Bi3La4Se (P2/c, no. 13) by r²SCAN+rVV10 => density 7.63 g/cc, signed distance to the hull of all other phases (positive above) 14 meV per atom, crystal binding energy relative to isolated atoms 4.92 eV per atom, Fermi-level density of states 0.33 per eV per atom
Li3OF (R-3c, no. 167) by r2SCAN meta-GGA => density 2.04 g/cc, signed distance to the hull of all other phases (positive above) 88 meV per atom, crystal binding energy relative to isolated atoms 4.06 eV per atom